Computed values

Calculations on PdNi4Hf (F-43m) with r2SCAN yield a cell volume V of 301.9 Å³ and a number of formula units Z of 4.
With HSE06, we obtain for W2TiO8 (P2/c) a conventional cell volume (Z = 2) of 257.6 Å³.
Calculations on NbTaO4 (Cmmm) with PBE yield a unit cell volume of 144.0 Å³ and a number of formula units Z of 2.
With HSE06, we obtain for NiZnO2 (R-3m) a volume of the unit cell (hexagonal axes, 12 atoms) of 113.3 Å³ and a volume per atom of 9.440 Å³.
Calculations on AuK3Ge4 (Pmmn) with PBEsol yield a unit-cell volume of 474.2 Å³ and a number of atoms in the cell of 16.
With HSE06, we obtain for HgLiB3O6 (C2/m) a cell volume of 635.8 Å³ and a number of formula units Z of 4.
With r2SCAN+U+rVV10, we obtain for Mo3NiF20 (P-1) a conventional cell volume (24 atoms) of 313.9 Å³.
With r2SCAN, we obtain for AlPtY (Pnma) a unit cell volume (Z = 4) of 235.2 Å³ and a volume per atom of 19.60 Å³.
Calculations on PbCu5 (R32) with PBEsol yield a volume of the unit cell (hexagonal axes) of 244.7 Å³ and a number of atoms in the cell of 18.
With MACE-MPA-0 (machine-learned potential), we obtain for HfZr2TiN4 (C2) a cell volume (32 atoms) of 368.8 Å³ and a volume per atom of 11.52 Å³.
Calculations on Hf2GeWN6 (R3) with r2SCAN yield a unit-cell volume (hexagonal axes, Z = 3) of 345.9 Å³.
With r2SCAN, we obtain for Mn8Pr4GeSi3C4 (Pm) a cell volume of 313.6 Å³ and a number of formula units Z of 1.
With PBE+D3(BJ), we obtain for Ga6Te4SeS (Cm) a cell volume of 668.9 Å³ and a number of atoms in the cell of 24.
Calculations on Cu3Al3SeS5 (P31m) with LDA yield a volume of the conventional unit cell (Z = 1) of 219.7 Å³ and a volume per atom of 18.31 Å³.
Calculations on HfSi5CGe5 (P3m1) with PBEsol yield a cell volume of 244.2 Å³ and a number of atoms in the cell of 12.
With r2SCAN, we obtain for Be2Mg4TeSe2S3 (Cm) a unit cell volume of 540.0 Å³ and a number of atoms in the cell of 24.